Simulation summary

tetragonal CrB (space group I41/amd) | r2SCAN meta-GGA | unit-cell volume 131.8 Å³ | number of atoms in the cell 16
Mn3Ir (space group P4/mmm) | r2SCAN meta-GGA | unit-cell volume (4 atoms) 56.88 Å³ | volume per atom 14.22 Å³
monoclinic ordered Ta0.4Nb0.6As (space group C2/m) | PET-OMat-S (machine-learned potential) | unit-cell volume (20 atoms) 380.3 Å³
cubic O7 Sb2 Ti2 (space group Fd-3m) | SevenNet-0 (machine-learned potential) | unit-cell volume (88 atoms) 1079 Å³
orthorhombic Mg2 S3 Zn1 (space group Cmc21) | r2SCAN+rVV10 | unit-cell volume 513.4 Å³ | number of atoms in the cell 24
orthorhombic ordered Zn0.25Cd0.75S0.25Se0.5Te0.25 (space group Amm2) | r2SCAN meta-GGA | unit-cell volume 443.0 Å³ | number of atoms in the cell 16
tetragonal P2 Ru2 Ti1 (space group I4/mmm) | GGA-PBEsol | unit-cell volume 139.3 Å³ | number of atoms in the cell 10
trigonal Cd2 Pb1 S1 Te2 (space group P3m1) | PBEsol+SOC | unit-cell volume (Z = 1) 195.0 Å³ | volume per atom 32.50 Å³
tetragonal Al1 Ti1 W1 (space group I4mm) | optB88-vdW | unit-cell volume (Z = 2) 95.45 Å³
rhombohedral In1 O6 Sc2 Y1 (space group R3) | MACE-MPA-0+D3(BJ) (machine-learned potential) | unit-cell volume (hexagonal axes, 30 atoms) 383.6 Å³ | volume per atom 12.79 Å³
tetragonal Co1 Mo1 Ru2 (space group P4/mmm) | DFT-LDA | unit-cell volume (Z = 1) 50.95 Å³ | volume per atom 12.74 Å³
rhombohedral Al1 C1 O1 Y1 (space group R-3m) | SG4 | unit-cell volume (hexagonal axes) 315.3 Å³ | number of atoms in the cell 24 | volume per atom 13.14 Å³
Cs2SnF2Br2Cl2 (space group Fmmm) | r2SCAN meta-GGA | unit-cell volume (Z = 4) 1124 Å³
InAlN2 (space group P3m1) | GGA-PBE | unit-cell volume 158.9 Å³ | number of formula units Z 3 | volume per atom 13.24 Å³
trigonal C1 N2 Ti2 Zr1 (space group P3m1) | PET-OMat-S (machine-learned potential) | unit-cell volume (6 atoms) 64.31 Å³ | volume per atom 10.72 Å³
Zr3TiFe4H4 (space group Fmm2) | r2SCAN+rVV10 (remark: doubtful: the cells may be in different spin or electronic states, so their differences needn't come from the stated change) | unit-cell volume 535.9 Å³ | number of formula units Z 4